Calculated properties

r2SCAN+rVV10 shifted to the HSE06 gap run on Fr4HgSb2 (R-3m) finished: RI (long-wavelength limit) = 2.50, high-frequency dielectric constant ε∞ = 6.26, index of refraction at 589 nm = 3.34, optical anisotropy Δn in the long-wavelength limit = 0.515, optical anisotropy Δn (589 nm) = 1.378, direct absorption onset at α = 1 μm⁻¹ = 1.86 eV
r2SCAN+rVV10 run on TlBrCl4 (No. 15) finished: ΔE_hull = 43 meV per atom, atomisation energy per atom = 2.14 eV atom⁻¹, crystallographic density Dx = 3.61 g/cc, formation energy with SOC = -0.612 eV atom⁻¹
r2SCAN+rVV10 run on a-SiC:H (32 at.% Si, 63 at.% C and 5 at.% H, mass density 2.841 g cm⁻³) (remark: a learned potential made the glass) finished: Cahill-Pohl minimum thermal conductivity at room temperature = 1.7 W m-1 K-1, high-temperature limit of the Cahill-Pohl minimum thermal conductivity = 3.0 W m-1 K-1, longitudinal elastic wave speed = 11.0 km s⁻¹, transverse speed of sound = 6.68 km s⁻¹
r2SCAN+rVV10 run on lithium silver palladium bromide LiAg2PdBr6 (No. 1) finished: me* at 2° from [10−1] = 1.3 m_0, me* at 6° from [1−11] = 1.8 m_0, me* at 16° from b = 4.1 m_0
PBEsol run on MgPb4SeTe4 (No. 44), in the MgHg4SeTe4 lattice finished: frequency of the lowest Γ-point optical mode (negative values denote imaginary frequencies) = -65.50 cm-1
r2SCAN run on calcium platinum boride CaPt4B (No. 191) finished: (ρλ)_max (worst transport axis) = 16.9 ×10⁻¹⁶ Ω m²
r2SCAN+rVV10 run on amorphous Zr45Sr33Al17La5 oxynitride with 38% N (remark: a learned potential made the glass; this method failed its lab check; its conductivities tend to be low) finished: harmonic (Allen-Feldman) thermal conductivity at 600 K = 0.830 W m-1 K-1
r2SCAN run on niobium cobalt silicide NbCoSi (No. 62), (001)-oriented surface, top layer Co, then Si finished: vacuum work function = 4.45 eV